We ran r²SCAN on Co2FeV (Fm-3m) and found that its density is 7.98 g/cm³, its cohesive energy is 4.85 eV/atom and its states at Fermi level is 0.486 per eV per atom.